Nb5MoCo4 (P4/mmm), on the lattice of Nb5MoRu4 | r2SCAN (remark: doubtful: the cells may be in different spin or electronic states, so their differences needn't come from the stated change) | DOS within ~0.2 eV of E_F 0.493 states/eV per atom